r2SCAN meta-GGA run on Mn2Co5Ir13 [Cm] finished: density = 17.93 g/cm³, energy above competing phases = 58 meV/atom, cohesive energy = 6.19 eV/atom, states at Fermi level = 0.86 per eV per atom
r²SCAN with HSE06 band edges run on zircon-type hafnium(IV) silicate, nitrogen interstitial (N_i), optimal growth conditions for forming the defect finished: formation energy with Fermi level at valence band top (charge +2) = 3.06 eV, formation energy with Fermi level at valence band top (charge 0) = 6.48 eV, formation energy with Fermi level at valence band top (charge -1) = 9.52 eV
r²SCAN with HSE06 band edges run on Ga3AlP4 [I-42m], aluminum on the gallium site (AlGa), lattice site 2a (0 0 0), growth environment most favourable for its incorporation finished: formation energy with Fermi level in mid gap = -0.01 eV
r²SCAN+rVV10 run on B1 LuN (100) with a cubic PbTe (100) overlayer finished: work of separation = 0.660 J/m², shortest distance across = 3.19 Å, interface dipole = 0.571 eV
r²SCAN+rVV10 run on CrGeTe3 (chromium germanium tritelluride) [R-3] finished: vibrational free energy (50 K) = 25 meV/atom, vibrational free energy (100 K) = 20 meV/atom, vibrational free energy (200 K) = -4 meV/atom, vibrational free energy (298 K) = -39 meV/atom, vibrational free energy (600 K) = -190 meV/atom, vibrational free energy (1000 K) = -450 meV/atom
r2SCAN meta-GGA run on LaZr2Co9 [R-3m] finished: magnetisation = 0.80 T, spin polarisation at Fermi level = -39 %
r²SCAN+rVV10 shifted to the HSE06 gap run on Li3InBr6 [C2/c] finished: onset of direct absorption at 1 per μm = 4.01 eV, calculated onset above band gap = 0.10 eV, onset of direct absorption at 10 per μm = 4.21 eV, direct absorption at 589 nm = 0.00 per μm, efficiency of an ideal solar cell 0.5 μm thick by direct absorption = 0.0 %
r2SCAN meta-GGA run on LaUZn2Sb2O2 [P4mm] finished: field gradient Vzz (La) = 9.75 ×10²¹ V/m², field gradient's asymmetry (La) = 0.25, quadrupole coupling size (La) = 48.6 MHz, highest NQR line (La) = 10.3 MHz, field gradient Vzz (Zn) = -1.16 ×10²¹ V/m², field gradient's asymmetry (Zn) = 0.67
r2SCAN meta-GGA run on amorphous Al61Ta30Zr9 oxide (remark: a learned potential made the glass) finished: static dielectric constant = 13.276
r²SCAN+U run on LiCaPuF8 [C2] finished: volume = 13 Å³ per atom
r2SCAN meta-GGA run on HfNbC2 [I41/amd], (100) surface finished: work function = 3.4 eV
r2SCAN meta-GGA run on BaPt2Sn2 [C2/m] finished: interband ε2 (0.5 eV) = 38, interband ε2 (0.75 eV) = 37, interband ε2 (1 eV) = 25, interband ε2 (1.25 eV) = 27, interband ε2 (1.5 eV) = 22, interband ε2 (2 eV) = 14
r²SCAN+rVV10 run on GaSnSe [R-3m] finished: states at Fermi level with spin-orbit coupling = 0.17 per eV per atom
r²SCAN+U+rVV10 run on CsRbCo2Cl8 [P-1] finished: electron effective mass = 47.00 electron masses
HSEsol run on Na4Li2Cu4SiTe7 [C2221] finished: volume = 24 Å³ per atom
r²SCAN+rVV10 run on ZrH2Cl3 [P63/mmc] finished: nearest neighbours (H–H) = 0.75 Å, nearest neighbours (Zr–Cl) = 2.54 Å
r2SCAN meta-GGA run on ZrNb2Mo [Immm] finished: mean Bader charge (Zr) = 1.03 e, mean Bader charge (Nb) = 0.00 e, mean Bader charge (Mo) = -1.03 e
HSE06 hybrid DFT run on SrPdAl3 [I4mm] finished: calculated band gap = 0.0 eV
r2SCAN meta-GGA run on HfN (hafnium(III) nitride) [P63/mmc], (11-20) surface finished: work function = 4.1 eV; vs measured: HfN (Fm-3m): work function = 3.7 eV
evGW0@r²SCAN run on Ga2Al3P4As [Imm2] finished: calculated band gap = 2.2 eV
r²SCAN+U run on LaCrMoO6 [P-31c] finished: mean Bader charge (La) = 2.31 e, mean Bader charge (Cr) = 1.89 e, mean Bader charge (Mo) = 2.92 e, mean Bader charge (O) = -1.19 e
r²SCAN with HSE06's shift run on amorphous Sn50Zn50 oxide (remark: a learned potential made the glass) finished: refractive index at 633 nm = 2.072
r2SCAN meta-GGA run on MgNiBN [P4/nmm] finished: bulk modulus = 169 GPa
DFT (PBEsol) run on Pd5In2Cu [I4/mmm] finished: bulk modulus = 168 GPa